{"compound": "Pd2PtGe2", "space_group": "Cmc21", "method": "r²SCAN", "PDOS(EF) of palladium 4d orbitals per eV per atom of Pd": 0.17, "PDOS(EF) of platinum 5d orbitals per eV per atom of Pt": 0.25, "PDOS(EF) of germanium 4s orbitals per eV per atom of Ge": 0.058, "PDOS(EF) of germanium 4p orbitals per eV per atom of Ge": 0.33}
{"compound": "SrZn2Br6", "space_group": "C2/c", "method": "r2SCAN+rVV10", "ΔE_hull [meV per atom]": 47, "E_coh per atom [eV/atom]": 3.01, "theoretical density [g cm⁻³]": 4.06}
{"compound": "Hf4CuSi3", "space_group": "Pmm2", "method": "r²SCAN", "theoretical Eg (with SOC) [eV]": 0.00}
{"compound": "Ba4UN4", "space_group": "C2/m", "method": "r2SCAN+rVV10", "net spin moment [μB per atom]": 0.0}
{"compound": "TiNb2O6", "space_group": "P321", "method": "r²SCAN", "formation energy per atom [eV/atom]": -2.9}
{"compound": "ZrNbMn2", "space_group": "P4/mmm", "method": "r²SCAN", "mean local plus induced spin moment per Mn atom [μ_B]": 1.97}
{"compound": "cubic scandium sesquioxide", "system": "oxygen vacancy", "method": "r2SCAN with HSE06 band edges", "(+2/+1) defect level above the top of the valence band [eV]": 3.25, "(+2/+1) defect level below the bottom of the conduction band [eV]": 2.44, "(+1/0) defect level above the top of the valence band [eV]": 4.10, "(+1/0) defect level below the bottom of the conduction band [eV]": 1.60, "(0/-1) defect level above the top of the valence band [eV]": 5.21, "(0/-1) defect level below the bottom of the conduction band [eV]": 0.49}
{"compound": "CaPuCl6", "space_group": "R-3", "method": "HSE", "theoretical minimum vertical gap between the valence and conduction bands [eV]": 2.81}
{"compound": "ordered Cd0.5Zn0.5Se", "space_group": "P3m1", "system": "selenium on the zinc site", "method": "DD-RSH-CAM", "remark": "further charges may be stable", "(+2/+1) defect level above the top of the valence band [eV]": 0.16, "(+2/+1) defect level below the bottom of the conduction band [eV]": 2.15, "(+1/0) defect level above the top of the valence band [eV]": 0.48, "(+1/0) defect level below the bottom of the conduction band [eV]": 1.83, "(0/-2) defect level above the top of the valence band [eV]": 1.85, "(0/-2) defect level below the bottom of the conduction band [eV]": 0.46}
{"compound": "Mg2TaPt3", "space_group": "P4/mmm", "method": "HSE", "formation energy per atom [eV/atom]": -0.9}
{"compound": "Rh8Zn5B4", "space_group": "Cmmm", "method": "r²SCAN", "mean atoms-in-molecules (AIM) basin volume for Rh [Å³]": 15.1, "mean atoms-in-molecules (AIM) basin volume for Zn [Å³]": 10.8, "mean atoms-in-molecules (AIM) basin volume for B [Å³]": 7.0}
{"compound": "Na4TeO5", "space_group": "P-1", "method": "GW (G0W0@r2SCAN)", "theoretical electronic band gap [eV]": 5.3}